Ag2Ga2TeSe3 (C2, No. 5) by HSE06 with spin–orbit coupling -> undoped Seebeck coefficient (best conducting, 900 K) -519 μV/K, undoped Seebeck coefficient (second, 900 K) -529 μV/K, undoped Seebeck coefficient (third, 900 K) -534 μV/K
Cu2CdGeSe2S2 (Fmm2) by r²SCAN with spin–orbit coupling (remark: The undoped crystal's own electrons and holes change the coefficient by 10 μV/K or more up to 10¹⁸ per cm³ at 600 K and up to 10¹⁹ at 900 K, and the second set's often at heavier doping and lower temperature too. Those values, of which some even have their sign reversed, hang on the gap, and on giving electrons and holes the same relaxation time. r2SCAN usually makes a gap too narrow. HSE06 gives these bands a gap of 1.19 eV) -> undoped Seebeck coefficient (a, 300 K) -466 μV/K, undoped Seebeck coefficient (a, 600 K) -222 μV/K, undoped Seebeck coefficient (a, 900 K) -140 μV/K, undoped Seebeck coefficient (b, 300 K) -687 μV/K, undoped Seebeck coefficient (b, 600 K) -303 μV/K, undoped Seebeck coefficient (b, 900 K) -192 μV/K
C6H4Cu2N4S2 (P2_1/c, No. 14) by r²SCAN with spin–orbit coupling (remark: The undoped crystal's own electrons and holes change the coefficient by 10 μV/K or more up to 10¹⁹ per cm³ at 900 K, and the second set's often at heavier doping and lower temperature too. Those values hang on the gap, and on giving electrons and holes the same relaxation time. r2SCAN usually makes a gap too narrow. HSE06 gives these bands a gap of 2.05 eV) -> undoped Seebeck coefficient (600 K) 504 μV/K, undoped Seebeck coefficient (900 K) 416 μV/K
Ba3BN3 (P4/mmm) by r²SCAN with spin–orbit coupling (remark: The undoped crystal's own electrons and holes change the coefficient by 10 μV/K or more up to 10¹⁸ per cm³ at 600 K and up to 10¹⁹ at 900 K, and the second set's often at heavier doping and lower temperature too. Those values hang on the gap, and on giving electrons and holes the same relaxation time. r2SCAN usually makes a gap too narrow. HSE06 gives these bands a gap of 1.31 eV) -> undoped Seebeck coefficient (600 K) -242 μV/K, undoped Seebeck coefficient (900 K) -174 μV/K
Y4C7 (P2_1/c, No. 14) by r²SCAN with spin–orbit coupling (remark: The undoped crystal's own electrons and holes change the coefficient by 10 μV/K or more up to 10¹⁹ per cm³ at 300 K, up to 10²⁰ at 600 K and up to 10²⁰ at 900 K, and the second set's often at heavier doping and lower temperature too. Those values, of which some even have their sign reversed, hang on the gap, and on giving electrons and holes the same relaxation time. r2SCAN usually makes a gap too narrow. HSE06 gives these bands a gap of 0.33 eV) -> undoped Seebeck coefficient (300 K) -57 μV/K, undoped Seebeck coefficient (600 K) -44 μV/K, undoped Seebeck coefficient (900 K) -46 μV/K
CdSbP (C2) by r²SCAN with spin–orbit coupling (remark: The undoped crystal's own electrons and holes change the coefficient by 10 μV/K or more up to 10¹⁸ per cm³ at 600 K and up to 10¹⁹ at 900 K, and the second set's often at heavier doping and lower temperature too. Those values hang on the gap, and on giving electrons and holes the same relaxation time. r2SCAN usually makes a gap too narrow. HSE06 gives these bands a gap of 0.69 eV) -> undoped Seebeck coefficient (best conducting, 300 K) 587 μV/K, undoped Seebeck coefficient (best conducting, 600 K) 258 μV/K, undoped Seebeck coefficient (best conducting, 900 K) 97 μV/K, undoped Seebeck coefficient (second, 300 K) -449 μV/K, undoped Seebeck coefficient (second, 600 K) -172 μV/K, undoped Seebeck coefficient (second, 900 K) -61 μV/K
MgSiAsP (I2_12_12_1, No. 24) by HSE06 with spin–orbit coupling -> undoped Seebeck coefficient (900 K) -437 μV/K
Y2ScIn3Te6 (C2/m, No. 12) by HSE06 with spin–orbit coupling -> undoped Seebeck coefficient (best conducting, 300 K) -33 μV/K, undoped Seebeck coefficient (best conducting, 600 K) 92 μV/K, undoped Seebeck coefficient (best conducting, 900 K) 110 μV/K, undoped Seebeck coefficient (second, 300 K) 50 μV/K, undoped Seebeck coefficient (second, 600 K) -41 μV/K, undoped Seebeck coefficient (second, 900 K) -39 μV/K
Tc2P3 (C2/m, No. 12) by HSE06 with spin–orbit coupling -> undoped Seebeck coefficient (best conducting, 300 K) 1 μV/K, undoped Seebeck coefficient (best conducting, 600 K) -1 μV/K, undoped Seebeck coefficient (best conducting, 900 K) -2 μV/K, undoped Seebeck coefficient (second, 300 K) 3 μV/K, undoped Seebeck coefficient (second, 600 K) 9 μV/K, undoped Seebeck coefficient (second, 900 K) 14 μV/K
BaAg2TiS4 (I222, No. 23) by HSE06 with spin–orbit coupling -> undoped Seebeck coefficient (900 K) 496 μV/K
La3TiAs5 (P63/mcm) by r²SCAN with spin–orbit coupling (remark: The undoped crystal's own electrons and holes change the coefficient by 10 μV/K or more up to 10²¹ per cm³ at 300 K, up to 10²¹ at 600 K and up to 10²¹ at 900 K, and the second set's often at heavier doping and lower temperature too. Those values hang on the overlap, and on giving electrons and holes the same relaxation time. r2SCAN can close a real gap. HSE06 gives these bands no gap) -> undoped Seebeck coefficient (300 K) 14 μV/K, undoped Seebeck coefficient (600 K) 22 μV/K, undoped Seebeck coefficient (900 K) 27 μV/K
PdBr2 (C2/c, No. 15) by HSE06 with spin–orbit coupling -> undoped Seebeck coefficient (best conducting, 900 K) -907 μV/K, undoped Seebeck coefficient (second, 900 K) -763 μV/K, undoped Seebeck coefficient (third, 900 K) 560 μV/K
Y2CdGe2 (P4/mbm) by r²SCAN with spin–orbit coupling (remark: The undoped crystal's own electrons and holes change the coefficient by 10 μV/K or more up to 10²¹ per cm³ at 300 K, up to 10²¹ at 600 K and up to 10²¹ at 900 K, and the second set's often at heavier doping and lower temperature too. Those values, of which some even have their sign reversed, hang on the overlap, and on giving electrons and holes the same relaxation time. r2SCAN can close a real gap. HSE06 gives these bands no gap) -> undoped Seebeck coefficient (300 K) -1 μV/K, undoped Seebeck coefficient (600 K) 1 μV/K, undoped Seebeck coefficient (900 K) 6 μV/K
Ti2Pt2InSb (I-42d) by r²SCAN with spin–orbit coupling (remark: The undoped crystal's own electrons and holes change the coefficient by 10 μV/K or more up to 10¹⁸ per cm³ at 600 K and up to 10¹⁹ at 900 K, and the second set's often at heavier doping and lower temperature too. Those values hang on the gap, and on giving electrons and holes the same relaxation time) -> undoped Seebeck coefficient (a, 600 K) -27 μV/K, undoped Seebeck coefficient (a, 900 K) 30 μV/K, undoped Seebeck coefficient (c, 600 K) 210 μV/K, undoped Seebeck coefficient (c, 900 K) 186 μV/K
ordered SnSe0.5S1.5 (Pm, No. 6) by r²SCAN with spin–orbit coupling (remark: The undoped crystal's own electrons and holes change the coefficient by 10 μV/K or more up to 10¹⁸ per cm³ at 900 K, and the second set's often at heavier doping and lower temperature too. Those values hang on the gap, and on giving electrons and holes the same relaxation time. r2SCAN usually makes a gap too narrow. HSE06 gives these bands a gap of 1.75 eV) -> undoped Seebeck coefficient (best conducting, 900 K) -257 μV/K, undoped Seebeck coefficient (second, 900 K) -797 μV/K, undoped Seebeck coefficient (third, 900 K) -167 μV/K
BeSiSb2 (I-42d, No. 122) by HSE06 with spin–orbit coupling -> undoped Seebeck coefficient (600 K) 113 μV/K, undoped Seebeck coefficient (900 K) 78 μV/K
As2Se3 (C2/m, No. 12) by HSE06 with spin–orbit coupling -> undoped Seebeck coefficient (best conducting, 600 K) -607 μV/K, undoped Seebeck coefficient (best conducting, 900 K) -413 μV/K, undoped Seebeck coefficient (second, 600 K) -492 μV/K, undoped Seebeck coefficient (second, 900 K) -306 μV/K
PtSeS (P3m1) by HSE06 with spin–orbit coupling -> undoped Seebeck coefficient (a, 300 K) -644 μV/K, undoped Seebeck coefficient (a, 600 K) -330 μV/K, undoped Seebeck coefficient (a, 900 K) -216 μV/K, undoped Seebeck coefficient (c, 300 K) -5 μV/K, undoped Seebeck coefficient (c, 600 K) -53 μV/K, undoped Seebeck coefficient (c, 900 K) -69 μV/K
La2GeI2 (P-3m1) by r²SCAN with spin–orbit coupling (remark: The undoped crystal's own electrons and holes change the coefficient by 10 μV/K or more up to 10¹⁹ per cm³ at 600 K and up to 10²⁰ at 900 K, and the second set's often at heavier doping and lower temperature too. Those values, of which some even have their sign reversed, hang on the gap, and on giving electrons and holes the same relaxation time. r2SCAN usually makes a gap too narrow. HSE06 gives these bands a gap of 0.55 eV) -> undoped Seebeck coefficient (300 K) -496 μV/K, undoped Seebeck coefficient (600 K) -277 μV/K, undoped Seebeck coefficient (900 K) -214 μV/K
GeAs2-type SiP2 by r²SCAN with spin–orbit coupling -> undoped Seebeck coefficient (a, 900 K) 155 μV/K, undoped Seebeck coefficient (b, 900 K) 281 μV/K, undoped Seebeck coefficient (c, 900 K) -731 μV/K
BeSnSb2 (I-42d, No. 122) by r²SCAN with spin–orbit coupling (remark: The undoped crystal's own electrons and holes change the coefficient by 10 μV/K or more up to 10¹⁹ per cm³ at 300 K, up to 10¹⁹ at 600 K and up to 10²⁰ at 900 K, and the second set's often at heavier doping and lower temperature too. Those values hang on the gap, and on giving electrons and holes the same relaxation time. r2SCAN usually makes a gap too narrow. HSE06 gives these bands a gap of 0.37 eV) -> undoped Seebeck coefficient (300 K) -6 μV/K, undoped Seebeck coefficient (600 K) 4 μV/K, undoped Seebeck coefficient (900 K) 7 μV/K
BaCuAs (P6_3/mmc, No. 194) by HSE06 with spin–orbit coupling -> undoped Seebeck coefficient (300 K) 51 μV/K, undoped Seebeck coefficient (600 K) 26 μV/K, undoped Seebeck coefficient (900 K) 29 μV/K
Ca2InN (Cmcm, No. 63) by r²SCAN with spin–orbit coupling (remark: The undoped crystal's own electrons and holes change the coefficient by 10 μV/K or more up to 10²¹ per cm³ at 300 K, up to 10²¹ at 600 K and up to 10²¹ at 900 K, and the second set's often at heavier doping and lower temperature too. Those values hang on the overlap, and on giving electrons and holes the same relaxation time. r2SCAN can close a real gap. HSE06 gives these bands no gap) -> undoped Seebeck coefficient (300 K) 12 μV/K, undoped Seebeck coefficient (600 K) 14 μV/K, undoped Seebeck coefficient (900 K) 10 μV/K
InP3 (R-3m, No. 166) by r²SCAN with spin–orbit coupling (remark: The undoped crystal's own electrons and holes change the coefficient by 10 μV/K or more up to 10²¹ per cm³ at 300 K, up to 10²¹ at 600 K and up to 10²¹ at 900 K, and the second set's often at heavier doping and lower temperature too. Those values hang on the overlap, and on giving electrons and holes the same relaxation time. r2SCAN can close a real gap. HSE06 gives these bands no gap) -> undoped Seebeck coefficient (300 K) 13 μV/K, undoped Seebeck coefficient (600 K) 23 μV/K, undoped Seebeck coefficient (900 K) 27 μV/K